compound & space group & functional & Hf 5d orbital occupancy per atom & Hf 5d-band center vs. E$_F$ (occupied states) [eV] & Mo 4d orbital occupancy per atom & Mo 4d-band center vs. E$_F$ (occupied states) [eV] & Fe 3d orbital occupancy per atom & Fe 3d-band center vs. E$_F$ (occupied states) [eV] \\
\hline
Fe$_8$MoHf$_3$ & No. 160 & r2SCAN & 3.2 & -2.41 & 5.4 & -1.88 & 6.7 & -2.53 \\